At the Boltzmann equation in PET-OMat, on a structure that the potential relaxed and DFT didn't level, Mg2Mn3O8 (R-3m) (temperature: 300) shows a fractional contribution of the wave-like channel to κph at T = 300 K from the BTE using a machine-learning potential (MLP) of 2.07 %, a four-phonon scattering rate normalized to the total rate for heat-carrying phonons at 300 K (BTE with MLP force constants) of 3.9 %, a phonon mean free path at 50% cumulative lattice thermal conductivity at 300 K (BTE, machine-learning potential) of 59.0 nm, an a-axis lattice thermal conductivity at 300 K (BTE, machine-learned potential) of 21.91 W m-1 K-1, a κph,b (300 K, MLIP + BTE) of 21.91 W m-1 K-1 and a MLIP-based BTE lattice thermal conductivity along c at 300 K of 13.47 W m-1 K-1. According to Boltzmann equation in PET-OMat, on a structure that the potential relaxed and DFT didn't, TbGa3(BO3)4 (R32) (temperature: 300) has a fractional contribution of the wave-like channel to κph at T = 300 K from the BTE using a machine-learning potential (MLP) of 16.65 %, a four-phonon scattering rate normalized to the total rate for heat-carrying phonons at 300 K (BTE with MLP force constants) of 11.9 %, a phonon mean free path at 50% cumulative lattice thermal conductivity at 300 K (BTE, machine-learning potential) of 7.4 nm, an a-axis lattice thermal conductivity at 300 K (BTE, machine-learned potential) of 2.92 W m-1 K-1, a κph,b (300 K, MLIP + BTE) of 2.92 W m-1 K-1 and a MLIP-based BTE lattice thermal conductivity along c at 300 K of 4.34 W m-1 K-1. At the Boltzmann equation in PET-MAD, on a structure that the potential relaxed and DFT didn't level, CdSnP2 (P-4m2) (temperature: 300) shows a fractional contribution of the wave-like channel to κph at T = 300 K from the BTE using a machine-learning potential (MLP) of 0.12 %, a four-phonon scattering rate normalized to the total rate for heat-carrying phonons at 300 K (BTE with MLP force constants) of 19.0 %, a phonon mean free path at 50% cumulative lattice thermal conductivity at 300 K (BTE, machine-learning potential) of 212.7 nm, an a-axis lattice thermal conductivity at 300 K (BTE, machine-learned potential) of 21.31 W m-1 K-1, a κph,b (300 K, MLIP + BTE) of 21.31 W m-1 K-1 and a MLIP-based BTE lattice thermal conductivity along c at 300 K of 20.13 W m-1 K-1. Experimentally, CdSnP2 (chalcopyrite, I-42d) has a thermal conductivity of 14 W/(m K) (300 K). According to Boltzmann equation in PET-MAD, on a structure that the potential relaxed and DFT didn't, KYMg4Te6 (P-3m1) (temperature: 300) has a fractional contribution of the wave-like channel to κph at T = 300 K from the BTE using a machine-learning potential (MLP) of 2.00 %, a four-phonon scattering rate normalized to the total rate for heat-carrying phonons at 300 K (BTE with MLP force constants) of 15.0 %, a phonon mean free path at 50% cumulative lattice thermal conductivity at 300 K (BTE, machine-learning potential) of 40.9 nm, an a-axis lattice thermal conductivity at 300 K (BTE, machine-learned potential) of 5.77 W m-1 K-1, a κph,b (300 K, MLIP + BTE) of 5.77 W m-1 K-1 and a MLIP-based BTE lattice thermal conductivity along c at 300 K of 1.79 W m-1 K-1.